| compound | symmetry | theory | result |
|---|---|---|---|
| Na<sub>5</sub>ReN<sub>4</sub> | Pmmn, orthorhombic | DFT-r2SCAN | electron mass parallel to the b-axis 1.1 m_e; effective electron mass in the a direction 1.1 m_e; c-axis electron effective mass 2.2 m_e |
| Pb<sub>4</sub>GaSb<sub>3</sub>O<sub>13</sub> | R3m, rhombohedral | DFT-r2SCAN | conduction-band effective mass parallel to the ab plane 0.30 m_e; c-axis electron effective mass 0.28 m_e |
| C<sub>12</sub>H<sub>16</sub>ClN<sub>3</sub>O<sub>2</sub>S | P-1, triclinic | r²SCAN+rVV10 | m<sub>e</sub>* at 5° from c 1.6 m_e; electron effective mass at 4° from the a axis 4.9 m_e |
| YCmS<sub>3</sub> | Cmcm, orthorhombic | DFT-r2SCAN | effective electron mass in the a direction 0.43 m_e; electron mass parallel to the b-axis 0.78 m_e; c-axis electron effective mass 0.79 m_e |
| Co1 O5 Ra1 Y2 | Immm, orthorhombic | r²SCAN+U | c-axis electron effective mass 0.59 m_e; effective electron mass in the a direction 0.83 m_e; electron mass parallel to the b-axis 1.1 m_e |
| Ba2TiVS6 | P-3m1 | DFT-r2SCAN | conduction-band effective mass parallel to the ab plane 2.0 m_e; c-axis electron effective mass 6.6 m_e |
| Pb<sub>5</sub>V<sub>3</sub>O<sub>12</sub>Cl | P6<sub>3</sub>/m, hexagonal | DFT-r2SCAN | conduction-band effective mass parallel to the ab plane 5.3 m_e; c-axis electron effective mass 2.6 m_e |
| RbPb<sub>2</sub>CeBr<sub>8</sub> | P2/m, monoclinic | r²SCAN+U | electron effective mass along [101] 8.1 m_e; electron effective mass at 4° from [10−1] 42 m_e |